Calculated properties

## 3R-ZrCl2
vdW-DF3-opt2 results
net moment: 0.00 μB per atom